Simulation summary

r²SCAN + SOC run on ilmenite-type ZnTiO3 (R-3) finished: SOC-induced valence-band spin splitting = 0.00 meV, coefficient α of the SOC-induced valence-band spin splitting = 0.00 eV Å, energy separation of the spin-split conduction bands = 0.00 meV, conduction band spin splitting parameter α_c = 0.00 eV Å
r²SCAN + SOC run on Sr6P2NBr3 (C2/m) finished: SOC-induced valence-band spin splitting = 0.00 meV, coefficient α of the SOC-induced valence-band spin splitting = 0.00 eV Å, energy separation of the spin-split conduction bands = 0.00 meV, conduction band spin splitting parameter α_c = 0.00 eV Å
r²SCAN + SOC run on C2H8N4O3 (P21/c) finished: SOC-induced valence-band spin splitting = 0.00 meV, coefficient α of the SOC-induced valence-band spin splitting = 0.00 eV Å, energy separation of the spin-split conduction bands = 0.00 meV, conduction band spin splitting parameter α_c = 0.00 eV Å
r²SCAN + SOC run on InPO4 (I41/amd) finished: SOC-induced valence-band spin splitting = 0.00 meV, coefficient α of the SOC-induced valence-band spin splitting = 0.00 eV Å, energy separation of the spin-split conduction bands = 0.00 meV, conduction band spin splitting parameter α_c = 0.00 eV Å
r²SCAN + SOC run on Zn4AsNI2 (I-4) finished: SOC-induced valence-band spin splitting = 0.00 meV, energy separation of the spin-split conduction bands = 0.00 meV
r²SCAN + SOC run on FrVS2 (C2/c) finished: SOC-induced valence-band spin splitting = 0.00 meV, coefficient α of the SOC-induced valence-band spin splitting = 0.00 eV Å, energy separation of the spin-split conduction bands = 0.00 meV, conduction band spin splitting parameter α_c = 0.00 eV Å
r²SCAN + SOC run on Pb9K4 (P21/m) finished: SOC-induced valence-band spin splitting = 0.00 meV, coefficient α of the SOC-induced valence-band spin splitting = 0.00 eV Å, energy separation of the spin-split conduction bands = 0.00 meV, conduction band spin splitting parameter α_c = 0.00 eV Å
r²SCAN + SOC run on C9H14O5 (P21) finished: SOC-induced valence-band spin splitting = 2 meV, energy separation of the spin-split conduction bands = 1 meV
r²SCAN + SOC run on Tl3IBr2 (Immm) finished: SOC-induced valence-band spin splitting = 0.00 meV, coefficient α of the SOC-induced valence-band spin splitting = 0.00 eV Å, energy separation of the spin-split conduction bands = 0.00 meV, conduction band spin splitting parameter α_c = 0.00 eV Å
r²SCAN + SOC run on TiCs2Se3 (Cmcm) finished: SOC-induced valence-band spin splitting = 0.00 meV, coefficient α of the SOC-induced valence-band spin splitting = 0.00 eV Å, energy separation of the spin-split conduction bands = 0.00 meV, conduction band spin splitting parameter α_c = 0.00 eV Å
r²SCAN + SOC run on CdSrRb2Br6 (P21/c) finished: SOC-induced valence-band spin splitting = 0.00 meV, coefficient α of the SOC-induced valence-band spin splitting = 0.00 eV Å, energy separation of the spin-split conduction bands = 0.00 meV, conduction band spin splitting parameter α_c = 0.00 eV Å
r²SCAN + SOC run on RhLaO3 (Imma) finished: SOC-induced valence-band spin splitting = 0.00 meV, coefficient α of the SOC-induced valence-band spin splitting = 0.00 eV Å, energy separation of the spin-split conduction bands = 0.00 meV, conduction band spin splitting parameter α_c = 0.00 eV Å
r²SCAN + SOC run on BiGaSe3O9 (P212121) finished: SOC-induced valence-band spin splitting = 4 meV, coefficient α of the SOC-induced valence-band spin splitting = 0.05 eV Å, energy separation of the spin-split conduction bands = 34 meV
r²SCAN + SOC run on C10H8N2OS2 (P-1) finished: SOC-induced valence-band spin splitting = 0.00 meV, coefficient α of the SOC-induced valence-band spin splitting = 0.00 eV Å, energy separation of the spin-split conduction bands = 0.00 meV, conduction band spin splitting parameter α_c = 0.00 eV Å
r²SCAN + SOC run on Cs4AgIBr2 (P2/m) finished: SOC-induced valence-band spin splitting = 0.00 meV, coefficient α of the SOC-induced valence-band spin splitting = 0.00 eV Å, energy separation of the spin-split conduction bands = 0.00 meV, conduction band spin splitting parameter α_c = 0.00 eV Å
r²SCAN + SOC run on K2YGaBr6 (R3) finished: SOC-induced valence-band spin splitting = 0.00 meV, coefficient α of the SOC-induced valence-band spin splitting = 0.07 eV Å, energy separation of the spin-split conduction bands = 5 meV, conduction band spin splitting parameter α_c = 0.10 eV Å
r²SCAN + SOC run on AuNa3O2 (Ibam) finished: SOC-induced valence-band spin splitting = 0.00 meV, coefficient α of the SOC-induced valence-band spin splitting = 0.00 eV Å, energy separation of the spin-split conduction bands = 0.00 meV, conduction band spin splitting parameter α_c = 0.00 eV Å
r²SCAN + SOC run on C10H10CdCl2N2 (P21/c) finished: SOC-induced valence-band spin splitting = 0.00 meV, coefficient α of the SOC-induced valence-band spin splitting = 0.00 eV Å, energy separation of the spin-split conduction bands = 0.00 meV, conduction band spin splitting parameter α_c = 0.00 eV Å
r²SCAN + SOC run on Rb3H2I3 (P-1) finished: SOC-induced valence-band spin splitting = 0.00 meV, coefficient α of the SOC-induced valence-band spin splitting = 0.00 eV Å, energy separation of the spin-split conduction bands = 0.00 meV, conduction band spin splitting parameter α_c = 0.00 eV Å
r²SCAN + SOC run on AuK4RbP2 (P63/mmc) finished: SOC-induced valence-band spin splitting = 0.00 meV, coefficient α of the SOC-induced valence-band spin splitting = 0.00 eV Å, energy separation of the spin-split conduction bands = 0.00 meV, conduction band spin splitting parameter α_c = 0.00 eV Å
r²SCAN + SOC run on KCs4H3F2 (Immm) finished: SOC-induced valence-band spin splitting = 0.00 meV, coefficient α of the SOC-induced valence-band spin splitting = 0.00 eV Å, energy separation of the spin-split conduction bands = 0.00 meV, conduction band spin splitting parameter α_c = 0.00 eV Å
r²SCAN + SOC run on C7HClKNO4 (P21/c) finished: SOC-induced valence-band spin splitting = 0.00 meV, coefficient α of the SOC-induced valence-band spin splitting = 0.00 eV Å, energy separation of the spin-split conduction bands = 0.00 meV, conduction band spin splitting parameter α_c = 0.00 eV Å
r²SCAN + SOC run on Au2Sr4BaO8 (I4/mmm) finished: SOC-induced valence-band spin splitting = 0.00 meV, coefficient α of the SOC-induced valence-band spin splitting = 0.00 eV Å, energy separation of the spin-split conduction bands = 0.00 meV, conduction band spin splitting parameter α_c = 0.00 eV Å
r²SCAN + SOC run on ReTcS4 (P-1) finished: SOC-induced valence-band spin splitting = 0.00 meV, coefficient α of the SOC-induced valence-band spin splitting = 0.00 eV Å, energy separation of the spin-split conduction bands = 0.00 meV, conduction band spin splitting parameter α_c = 0.00 eV Å